- Ca48Ge7MoO64 (#225): DFT-r2SCAN (remark: the magnetic order is undecided) total spin moment per formula unit 2.00 μB